PBEsol+DMFT run on Ti₂ZrZn₃ in P4/mmm finished: electronic heat capacity coefficient γ = 3.750 mJ/(mol K²)
PBEsol+DMFT run on Zr4VCN4 in I4mm, (110) surface, 4.5 Å film finished: electronic heat capacity coefficient γ = 29.14 mJ/(mol K²)
PBEsol+DMFT run on Ni₂AgCu₃ in P4/mmm finished: electronic heat capacity coefficient γ = 16.194 mJ/(mol K²)
PBEsol+DMFT run on Co₃CuNi₂ in P3m1 finished: electronic heat capacity coefficient γ = 87.78 mJ/(mol K²)
PBEsol+DMFT run on YScRhNi in F4̄3m finished: electronic heat capacity coefficient γ = 6.292 mJ/(mol K²)
PBEsol+DMFT run on TiNb₂Ga₄(101) surface in I4/mmm, 8.4 Å film finished: electronic heat capacity coefficient γ = 14.238 mJ/(mol K²)
PBEsol+DMFT run on Ni₂CuIn in P4/mmm finished: electronic heat capacity coefficient γ = 3.496 mJ/(mol K²)
PBEsol+DMFT run on Ta2Mn in I4/mmm finished: electronic heat capacity coefficient γ = 3.258 mJ/(mol K²)
PBEsol+DMFT run on Nb₂Ir₂In(100) surface in P4/mbm, 3.8 Å film finished: electronic heat capacity coefficient γ = 14.325 mJ/(mol K²)
PBEsol+DMFT run on ScNi2Cu4 in I4/mmm finished: electronic heat capacity coefficient γ = 10.836 mJ/(mol K²)
PBEsol+DMFT run on Ti₂Ag in I4/mmm finished: electronic heat capacity coefficient γ = 5.139 mJ/(mol K²)
PBEsol+DMFT run on RuWMoO₈ in Cm, +0.75% biaxial strain in the (100) plane finished: electronic heat capacity coefficient γ = 8.98 mJ/(mol K²)